Simulation summary

monoclinic AlGa4P2As3 (Cm)
functional: GFN1-xTB (tight binding)
volume of the conventional unit cell: 459.4 Å³
number of formula units Z: 2
volume per atom: 22.97 Å³

monoclinic thallium promethium holmium selenide Tl3PmHo2Se6 (C2/m)
functional: r²SCAN+rVV10
conventional cell volume (Z = 2): 689.5 Å³

LiFeSi2O6 pyroxene (C2/c)
functional: r²SCAN+U
unit-cell volume (Z = 4): 419.2 Å³

tetragonal potassium calcium arsenide KCaAs (P4/nmm)
functional: hybrid DFT (HSE06)
volume of the unit cell (6 atoms): 201.8 Å³
volume per atom: 33.63 Å³

rhombohedral barium calcium fluoride BaCaF4 (R-3m)
functional: revPBE+D3(BJ)
unit cell volume (hexagonal axes): 315.1 Å³
number of atoms in the cell: 18

hexagonal indium aluminum oxide In3AlO6 (P-6m2)
functional: DFT-PBEsol
volume of the unit cell (10 atoms): 122.3 Å³
volume per atom: 12.23 Å³

CdPbP2 (I-42d)
functional: MS-PBEl
cell volume V: 440.5 Å³
number of formula units Z: 4
volume per atom: 27.53 Å³

tetragonal Hf2Cu2GeSiAs2 (P-4m2)
functional: HISS
cell volume V: 128.4 Å³
number of formula units Z: 1
volume per atom: 16.05 Å³

4H-ZnS (P6_3mc)
functional: DFT-PBE
unit cell volume: 161.6 Å³
number of atoms in the cell: 8

orthorhombic silver bismuth selenide AgBiSe2 (Fdd2)
functional: r²SCAN+rVV10
unit cell volume (32 atoms): 795.5 Å³

orthorhombic barium indium gallium oxide BaInGaO4 (Pnma)
functional: r²SCAN+rVV10
cell volume V (Z = 4): 361.2 Å³

BaMgB2O5 (C2)
functional: DFT (r2SCAN)
volume of the unit cell (18 atoms): 236.1 Å³

triclinic copper manganese oxide CuMn2O4 (P-1)
functional: r²SCAN+U
unit cell volume: 76.02 Å³
number of formula units Z: 1
volume per atom: 10.86 Å³

monoclinic Cu2In2STe3 (C2)
functional: MACE-MPA-0 (machine-learned potential)
unit cell volume (16 atoms): 460.2 Å³

tetragonal Fe-Co-Pd compound Fe2Co2Pd3 (I4mm)
functional: DFT-PBE
unit cell volume: 185.4 Å³
number of atoms in the cell: 14

tetragonal tantalum silicide TaSi2 (I4/mmm)
functional: DFT (r2SCAN)
unit cell volume (Z = 2): 87.00 Å³